Computed values

| crystal | space group | functional | result | lab value |
|---|---|---|---|---|
| Y3Ni4Cu2 | C2/m | r2SCAN | energy above hull 15 meV/atom; cohesive energy 4.62 eV/atom; states at Fermi level 0.57 per eV per atom; unenhanced Sommerfeld coefficient 12.06 mJ/(mol K²); density 6.85 g/cm³ | - |
| SrMgIn | C2/m | r2SCAN | energy above hull 39 meV/atom; cohesive energy 2.36 eV/atom; states at Fermi level 0.54 per eV per atom; unenhanced Sommerfeld coefficient 3.84 mJ/(mol K²); density 4.06 g/cm³ | - |
| YZr2As3 | Immm | r2SCAN | energy above hull 52 meV/atom; cohesive energy 5.46 eV/atom; states at Fermi level 0.37 per eV per atom; unenhanced Sommerfeld coefficient 5.28 mJ/(mol K²); density 6.37 g/cm³ | - |
| La4Ag3In2 | C2/m | r2SCAN | energy above hull 41 meV/atom; cohesive energy 3.65 eV/atom; states at Fermi level 0.61 per eV per atom; unenhanced Sommerfeld coefficient 13.05 mJ/(mol K²); density 7.40 g/cm³ | - |
| Na2Pd2US4 | C2/m | r2SCAN | energy above hull 94 meV/atom; cohesive energy 4.24 eV/atom; states at Fermi level 0.12 per eV per atom; unenhanced Sommerfeld coefficient 2.52 mJ/(mol K²); density 5.65 g/cm³; formation energy with spin-orbit coupling -1.171 eV/atom | - |
| Ca3Ag2Ga | P4/mmm | r2SCAN | energy above hull 40 meV/atom; cohesive energy 2.81 eV/atom; states at Fermi level 0.62 per eV per atom; unenhanced Sommerfeld coefficient 8.76 mJ/(mol K²); density 4.53 g/cm³ | - |
| Ba3Au3Zn | C2/m | r2SCAN | energy above hull 13 meV/atom; cohesive energy 3.24 eV/atom; states at Fermi level 0.66 per eV per atom; unenhanced Sommerfeld coefficient 10.85 mJ/(mol K²); density 8.07 g/cm³; formation energy with spin-orbit coupling -0.689 eV/atom | - |
| Ca2Au7In | P-4m2 | r2SCAN | energy above hull 52 meV/atom; cohesive energy 3.57 eV/atom; states at Fermi level 0.31 per eV per atom; unenhanced Sommerfeld coefficient 7.2 mJ/(mol K²); density 12.06 g/cm³; formation energy with spin-orbit coupling -0.517 eV/atom | - |
| TiPd2Au4 | C2/m | r2SCAN | energy above hull 0.0 meV/atom; cohesive energy 4.14 eV/atom; states at Fermi level 0.49 per eV per atom; unenhanced Sommerfeld coefficient 8.05 mJ/(mol K²); density 15.22 g/cm³; formation energy with spin-orbit coupling -0.355 eV/atom | - |
| Bi2Ta3Se6 | P63/mcm | r2SCAN+rVV10 | energy above hull 25 meV/atom; cohesive energy 4.95 eV/atom; states at Fermi level 0.35 per eV per atom; unenhanced Sommerfeld coefficient 9.0 mJ/(mol K²); density 8.62 g/cm³; formation energy with spin-orbit coupling -0.754 eV/atom | - |
| Y3Pt2Ag | Cmmm | r2SCAN | energy above hull 48 meV/atom; cohesive energy 5.40 eV/atom; states at Fermi level 0.60 per eV per atom; unenhanced Sommerfeld coefficient 8.52 mJ/(mol K²); density 9.68 g/cm³; formation energy with spin-orbit coupling -0.951 eV/atom | - |
| NbVFe4 | F-43m | r2SCAN | energy above hull 107 meV/atom; cohesive energy 4.94 eV/atom; states at Fermi level 0.97 per eV per atom; unenhanced Sommerfeld coefficient 13.68 mJ/(mol K²); density 7.81 g/cm³ | - |
| CePuPBr2 | P3m1 | r2SCAN+rVV10 | energy above hull 0.0 meV/atom; cohesive energy 4.76 eV/atom; states at Fermi level 0.46 per eV per atom; unenhanced Sommerfeld coefficient 5.40 mJ/(mol K²); density 6.53 g/cm³; formation energy with spin-orbit coupling -1.824 eV/atom | - |
| V4Ru4Rh5 | I4/m | r2SCAN | energy above hull 87 meV/atom; cohesive energy 5.74 eV/atom; states at Fermi level 0.81 per eV per atom; unenhanced Sommerfeld coefficient 24.7 mJ/(mol K²); density 10.63 g/cm³ | - |
| Pd6AuIn2 | C2/m | r2SCAN | energy above hull 50 meV/atom; cohesive energy 4.05 eV/atom; states at Fermi level 0.39 per eV per atom; unenhanced Sommerfeld coefficient 8.37 mJ/(mol K²); density 12.09 g/cm³; formation energy with spin-orbit coupling -0.407 eV/atom | - |
| Ce2Ni5Zn2 | R-3m | r2SCAN | energy above hull 42 meV/atom; cohesive energy 4.12 eV/atom; states at Fermi level 1.07 per eV per atom; unenhanced Sommerfeld coefficient 22.68 mJ/(mol K²); density 8.75 g/cm³ | - |
| SrPd2Ag10 | Fmmm | r2SCAN | energy above hull 32 meV/atom; cohesive energy 3.10 eV/atom; states at Fermi level 0.30 per eV per atom; unenhanced Sommerfeld coefficient 9.2 mJ/(mol K²); density 9.36 g/cm³ | - |
| V2RuIr | Immm | r2SCAN | energy above hull 0.0 meV/atom; cohesive energy 6.16 eV/atom; states at Fermi level 0.46 per eV per atom; unenhanced Sommerfeld coefficient 4.36 mJ/(mol K²); density 12.09 g/cm³; formation energy with spin-orbit coupling -0.473 eV/atom | - |
| Ni5RuGa6 | Cmmm | r2SCAN | energy above hull 55 meV/atom; cohesive energy 4.23 eV/atom; states at Fermi level 0.44 per eV per atom; unenhanced Sommerfeld coefficient 12.6 mJ/(mol K²); density 9.19 g/cm³ | - |
| HfZr2Ir | I-42m | r2SCAN | energy above hull 33 meV/atom; cohesive energy 6.79 eV/atom; states at Fermi level 0.96 per eV per atom; unenhanced Sommerfeld coefficient 9.04 mJ/(mol K²); density 11.15 g/cm³; formation energy with spin-orbit coupling -0.582 eV/atom | - |
| BiInTaO6 | P42nm | r2SCAN | energy above hull 99 meV/atom; cohesive energy 5.33 eV/atom; states at Fermi level 0.19 per eV per atom; unenhanced Sommerfeld coefficient 4.05 mJ/(mol K²); density 8.37 g/cm³; formation energy with spin-orbit coupling -1.975 eV/atom | - |
| EuAu2 | Imma | r2SCAN | energy above hull 0.0 meV/atom; cohesive energy 3.83 eV/atom; states at Fermi level 0.42 per eV per atom; unenhanced Sommerfeld coefficient 2.94 mJ/(mol K²); density 12.83 g/cm³; formation energy with spin-orbit coupling -0.826 eV/atom | - |
| Sc3Ru2RhAl3 | P-62m | r2SCAN | energy above hull 90 meV/atom; cohesive energy 5.26 eV/atom; states at Fermi level 0.72 per eV per atom; unenhanced Sommerfeld coefficient 15.21 mJ/(mol K²); density 5.70 g/cm³ | - |
| Ce2Ti2O5Se2 | I4/mmm | r2SCAN | energy above hull 12 meV/atom; cohesive energy 6.40 eV/atom; states at Fermi level 0.43 per eV per atom; unenhanced Sommerfeld coefficient 11.2 mJ/(mol K²); density 5.55 g/cm³ | - |
| Ca2Ir2Sn2B | C2/m | r2SCAN | energy above hull 38 meV/atom; cohesive energy 5.11 eV/atom; states at Fermi level 0.31 per eV per atom; unenhanced Sommerfeld coefficient 5.11 mJ/(mol K²); density 7.90 g/cm³; formation energy with spin-orbit coupling -0.654 eV/atom | - |
| Ca3ZrZn4 | P4/mmm | r2SCAN | energy above hull 46 meV/atom; cohesive energy 2.45 eV/atom; states at Fermi level 0.57 per eV per atom; unenhanced Sommerfeld coefficient 10.72 mJ/(mol K²); density 4.37 g/cm³ | - |
| Zr6MnAu | I4/mmm | r2SCAN | energy above hull 114 meV/atom; cohesive energy 5.20 eV/atom; states at Fermi level 0.94 per eV per atom; unenhanced Sommerfeld coefficient 17.68 mJ/(mol K²); density 7.81 g/cm³; formation energy with spin-orbit coupling -0.117 eV/atom | - |
| Ca4YS5 | I4/mmm | r2SCAN | energy above hull 10 meV/atom; cohesive energy 5.13 eV/atom; states at Fermi level 0.15 per eV per atom; unenhanced Sommerfeld coefficient 3.6 mJ/(mol K²); density 3.02 g/cm³ | - |
| PuNi | Cmcm | r2SCAN | energy above hull 29 meV/atom; cohesive energy 4.15 eV/atom; unenhanced Sommerfeld coefficient 7.34 mJ/(mol K²); density 12.82 g/cm³; formation energy with spin-orbit coupling -0.233 eV/atom | density 12.9 g/cm³ (TlI type, X-ray) |
| Sr6Mg7 | R-3m | r2SCAN | energy above hull 57 meV/atom; cohesive energy 1.78 eV/atom; states at Fermi level 0.84 per eV per atom; unenhanced Sommerfeld coefficient 25.7 mJ/(mol K²); density 2.48 g/cm³ | - |
| Pt4Cu3Ga | P4/mmm | r2SCAN | energy above hull 13 meV/atom; cohesive energy 5.00 eV/atom; states at Fermi level 0.18 per eV per atom; unenhanced Sommerfeld coefficient 3.44 mJ/(mol K²); density 15.88 g/cm³; formation energy with spin-orbit coupling -0.322 eV/atom | - |
| Sr3CuZn3 | C2/m | r2SCAN | energy above hull 24 meV/atom; cohesive energy 2.12 eV/atom; states at Fermi level 0.70 per eV per atom; unenhanced Sommerfeld coefficient 11.55 mJ/(mol K²); density 4.52 g/cm³ | - |